Computed values

Within r2SCAN+rVV10 with HSE06 band edges, samarium substituting for germanium in orthorhombic GeS (No. 62) (in the growth that favours it most) (remark: further charges may be stable) is found to have a formation energy with Fermi level at valence band top (charge +1) of 0.26 eV and a formation energy with Fermi level at valence band top (charge 0) of 1.92 eV.

Within r2SCAN+rVV10 with HSE06 band edges, Se vacancy in In2TeSe (P-6m2) (in the growth that favours it most) is found to have a formation energy with Fermi level at valence band top (charge +1) of 1.97 eV, a formation energy with Fermi level at valence band top (charge 0) of 1.60 eV and a formation energy with Fermi level at valence band top (charge -1) of 2.22 eV.

Within r2SCAN with HSE06 band edges, a boron vacancy in calcite-type ScBO3 (in the growth that favours it most) is found to have a formation energy with Fermi level at valence band top (charge +2) of 0.94 eV, a formation energy with Fermi level at valence band top (charge +1) of 2.39 eV, a formation energy with Fermi level at valence band top (charge 0) of 5.06 eV, a formation energy with Fermi level at valence band top (charge -1) of 7.40 eV, a formation energy with Fermi level at valence band top (charge -2) of 9.71 eV and a formation energy with Fermi level at valence band top (charge -3) of 12.45 eV.

Zirconium substituting for indium in orthorhombic In2Se3 (No. 44) (in the growth that favours it most) was studied in r2SCAN+rVV10 with HSE06 band edges, where its formation energy with Fermi level at valence band top (charge +1) equals 0.98 eV, its formation energy with Fermi level at valence band top (charge 0) equals 2.10 eV and its formation energy with Fermi level at valence band top (charge -1) equals 3.64 eV.

Carbon substituting for oxygen in rhombohedral Ta4Na2O11 (No. 167) (site 18e at 0.75 0 0.25, in the growth that favours it most) was studied in r2SCAN with HSE06 band edges, where its formation energy with Fermi level at valence band top (charge +4) equals -7.77 eV, its formation energy with Fermi level at valence band top (charge +3) equals -4.89 eV, its formation energy with Fermi level at valence band top (charge +2) equals -2.42 eV, its formation energy with Fermi level at valence band top (charge -1) equals 7.43 eV and its formation energy with Fermi level at valence band top (charge -2) equals 10.60 eV.

La on Ca's site in CaAu2O4 (I41/a) (in equilibrium with the phases into which the crystal would decompose) was studied in r2SCAN with HSE06 band edges (remark: further charges may be stable), where its formation energy with Fermi level at valence band top (charge +1) equals -1.73 eV.

Within r2SCAN+rVV10 with HSE06 band edges, a native mercury interstitial in orthorhombic ordered Hg0.5Zn0.5Se (No. 33) (in the growth that favours it most) (remark: further charges may be stable) is found to have a formation energy with Fermi level at valence band top (charge +2) of 0.43 eV, a formation energy with Fermi level at valence band top (charge +1) of 1.21 eV and a formation energy with Fermi level at valence band top (charge 0) of 2.11 eV.

Within r2SCAN with HSE06 band edges, a zinc vacancy in ilmenite-type ZnGeO3 (No. 148) (in the growth that favours it most) (remark: further charges may be stable) is found to have a formation energy with Fermi level at valence band top (charge +2) of 1.76 eV, a formation energy with Fermi level at valence band top (charge +1) of 3.36 eV, a formation energy with Fermi level at valence band top (charge 0) of 4.66 eV, a formation energy with Fermi level at valence band top (charge -1) of 5.42 eV and a formation energy with Fermi level at valence band top (charge -2) of 6.96 eV.

Within r2SCAN with HSE06 band edges, a substitutional tin dopant in diamond-cubic Ge (in the growth that favours it most) is found to have a formation energy with Fermi level at valence band top (charge 0) of 0.33 eV.

A native tin interstitial in tetragonal rutile SnO2 (in the growth that favours it most) was studied in r2SCAN with HSE06 band edges (remark: further charges may be stable), where its formation energy with Fermi level at valence band top (charge +4) equals -4.84 eV, its formation energy with Fermi level at valence band top (charge +3) equals -2.36 eV, its formation energy with Fermi level at valence band top (charge +1) equals 3.12 eV and its formation energy with Fermi level at valence band top (charge 0) equals 5.94 eV.

Magnesium substituting for copper in delafossite CuLaO2 (No. 166) (in the growth that favours it most) was studied in r2SCAN with HSE06 band edges, where its formation energy with Fermi level at valence band top (charge +1) equals 0.82 eV, its formation energy with Fermi level at valence band top (charge 0) equals 3.48 eV, its formation energy with Fermi level at valence band top (charge -1) equals 6.36 eV and its formation energy with Fermi level at valence band top (charge -2) equals 10.04 eV.

Within r2SCAN with HSE06 band edges, titanium substituting for zinc in zinc blende ZnSe (in the growth that favours it most) is found to have a formation energy with Fermi level at valence band top (charge +2) of -1.01 eV, a formation energy with Fermi level at valence band top (charge +1) of -0.35 eV and a formation energy with Fermi level at valence band top (charge 0) of 1.12 eV.

Within r2SCAN with HSE06 band edges, hydrogen at an interstitial site in thortveitite-type In2Si2O7 (in the growth that favours it most) is found to have a formation energy with Fermi level at valence band top (charge +1) of -2.17 eV and a formation energy with Fermi level at valence band top (charge -1) of 6.93 eV.

Within r2SCAN with HSE06 band edges, copper at an interstitial site in cubic BaF2 (No. 225) (in the growth that favours it most) is found to have a formation energy with Fermi level at valence band top (charge +3) of -4.83 eV, a formation energy with Fermi level at valence band top (charge +2) of -4.97 eV, a formation energy with Fermi level at valence band top (charge +1) of -1.93 eV, a formation energy with Fermi level at valence band top (charge 0) of 4.17 eV and a formation energy with Fermi level at valence band top (charge -1) of 10.69 eV.

A native oxygen interstitial in monoclinic AlAgGe2O6 (No. 15) (in equilibrium with the phases into which the crystal would decompose) was studied in r2SCAN with HSE06 band edges (remark: further charges may be stable), where its formation energy with Fermi level at valence band top (charge 0) equals 2.60 eV, its formation energy with Fermi level at valence band top (charge -1) equals 3.10 eV and its formation energy with Fermi level at valence band top (charge -2) equals 5.22 eV.

Within r2SCAN with HSE06 band edges, a samarium vacancy in rhombohedral SmOF (in the growth that favours it most) is found to have a formation energy with Fermi level at valence band top (charge +2) of 3.21 eV, a formation energy with Fermi level at valence band top (charge +1) of 4.23 eV, a formation energy with Fermi level at valence band top (charge 0) of 5.88 eV, a formation energy with Fermi level at valence band top (charge -2) of 9.39 eV and a formation energy with Fermi level at valence band top (charge -3) of 11.34 eV.

Oxygen substituting for phosphorus in monoclinic Mg2Si2AsP3 (No. 5) (site 2b at 0 0.72 0.5, in the growth that favours it most) was studied in r2SCAN with HSE06 band edges, where its formation energy with Fermi level at valence band top (charge +1) equals 1.09 eV, its formation energy with Fermi level at valence band top (charge 0) equals 2.21 eV and its formation energy with Fermi level at valence band top (charge -1) equals 3.66 eV.

Within r2SCAN with HSE06 band edges, vanadium substituting for tantalum in rhombohedral TaAgO3 (No. 167) (in equilibrium with the phases into which the crystal would decompose) (remark: further charges may be stable) is found to have a formation energy with Fermi level at valence band top (charge -2) of 5.64 eV and a formation energy with Fermi level at valence band top (charge -3) of 8.64 eV.

A native aluminum interstitial in andalusite (Al2SiO5) (in the growth that favours it most) was studied in r2SCAN with HSE06 band edges (remark: further charges may be stable), where its formation energy with Fermi level at valence band top (charge +3) equals -5.93 eV, its formation energy with Fermi level at valence band top (charge +2) equals -3.65 eV and its formation energy with Fermi level at valence band top (charge +1) equals -0.07 eV.

Si on Sb's site in Ba4RhSbO8 (Cmmm) (in the growth that favours it most) was studied in r2SCAN with HSE06 band edges (remark: further charges may be stable), where its formation energy with Fermi level at valence band top (charge -1) equals 3.83 eV.

Within r2SCAN with HSE06 band edges, a mercury vacancy in monoclinic ordered Hg0.5Zn0.5S (No. 8) (site 2a at 0 0 0, in the growth that favours it most) (remark: further charges may be stable) is found to have a formation energy with Fermi level at valence band top (charge +4) of 0.88 eV, a formation energy with Fermi level at valence band top (charge +2) of 0.94 eV, a formation energy with Fermi level at valence band top (charge 0) of 1.82 eV and a formation energy with Fermi level at valence band top (charge -2) of 3.01 eV.

Within r2SCAN with HSE06 band edges, interstitial Al in wurtzite AlAs (P63mc) (in the growth that favours it most) (remark: further charges may be stable) is found to have a formation energy with Fermi level at valence band top (charge +3) of 1.11 eV, a formation energy with Fermi level at valence band top (charge +2) of 1.07 eV, a formation energy with Fermi level at valence band top (charge +1) of 1.67 eV and a formation energy with Fermi level at valence band top (charge 0) of 4.02 eV.

Sulfur substituting for oxygen in triclinic C18H12Lu2O14 (No. 2) (site 2i at 0.25 0.99 0.61, in equilibrium with the phases into which the crystal would decompose) was studied in r2SCAN+rVV10 with HSE06 band edges, where its formation energy with Fermi level at valence band top (charge +1) equals 0.18 eV and its formation energy with Fermi level at valence band top (charge 0) equals 0.99 eV.

An antimony vacancy in tetragonal ordered In0.5Al0.5Sb (No. 115) (in the growth that favours it most) was studied in r2SCAN+rVV10 with HSE06 band edges (remark: further charges may be stable), where its formation energy with Fermi level at valence band top (charge +3) equals 2.79 eV, its formation energy with Fermi level at valence band top (charge +2) equals 2.65 eV, its formation energy with Fermi level at valence band top (charge +1) equals 2.07 eV, its formation energy with Fermi level at valence band top (charge 0) equals 2.66 eV, its formation energy with Fermi level at valence band top (charge -1) equals 3.23 eV and its formation energy with Fermi level at valence band top (charge -2) equals 4.32 eV.